Calculations on VOF (vanadium(III) oxyfluoride) (space group P21/c) with r2SCAN + SOC yield a MCA constant of 0.046 MJ/m³ and a magnetocrystalline energy of 0.0087 meV per magnetic atom.
Calculations on CrRu3Si2 (space group P4/mmm) with r2SCAN + SOC yield a MCA constant of 0.64 MJ/m³ and a magnetocrystalline energy of 0.31 meV per magnetic atom.
With r2SCAN + SOC, we obtain for Ga3FeMg2 (space group Cmcm) a MCA constant of 0.18 MJ/m³, a magnetocrystalline energy of 0.11 meV per magnetic atom, a μ₀H_K of 1.8 T, a magnetic hardness parameter of 1.91, a BH_max limit of 13 kJ/m³ and a spin part of the magnetisation of 0.25 T.
With r2SCAN + SOC, we obtain for GaPt6Ni5 (space group Cmmm) a MCA constant of 1.18 MJ/m³, a magnetocrystalline energy of 0.24 meV per magnetic atom, a μ₀H_K of 6.7 T, a magnetic hardness parameter of 2.74, a BH_max limit of 39 kJ/m³ and a spin part of the magnetisation of 0.44 T.
Calculations on RhNaTeO6 (space group P-31c) with r2SCAN + SOC yield a MCA constant of -3.98 MJ/m³, a magnetocrystalline energy of -2.9 meV per magnetic atom and a spin part of the magnetisation of 0.20 T.
With r2SCAN + SOC, we obtain for FeMoBaP2 (space group I-4m2) a MCA constant of 0.29 MJ/m³, a μ₀H_K of 2.6 T, a magnetic hardness parameter of 2.12, a BH_max limit of 16 kJ/m³ and a spin part of the magnetisation of 0.29 T.
With r2SCAN + SOC, we obtain for Pd6CrV (space group P4/mmm) a MCA constant of 0.16 MJ/m³ and a magnetocrystalline energy of 0.060 meV per magnetic atom.
With r2SCAN + SOC, we obtain for Ga2Rh4NiMg (space group P4/mmm) a MCA constant of -0.21 MJ/m³, a magnetocrystalline energy of -0.14 meV per magnetic atom and a spin part of the magnetisation of 0.25 T.
With r2SCAN + SOC, we obtain for AlCoFeGe (space group F-43m) a MCA constant of 0.68 MJ/m³.
With r2SCAN + SOC, we obtain for ZnRh5Fe2 (space group I4/mmm) a MCA constant of 0.58 MJ/m³.
With r2SCAN + SOC, we obtain for Rh3RuNi3 (space group P63/m) a MCA constant of 0.47 MJ/m³, a magnetocrystalline energy of 0.085 meV per magnetic atom, a μ₀H_K of 2.7 T, a magnetic hardness parameter of 1.76, a BH_max limit of 38 kJ/m³ and a spin part of the magnetisation of 0.44 T.
Calculations on FeTi6S2 (space group P-62m) with r2SCAN + SOC yield a MCA constant of 0.064 MJ/m³ and a magnetocrystalline energy of 0.052 meV per magnetic atom.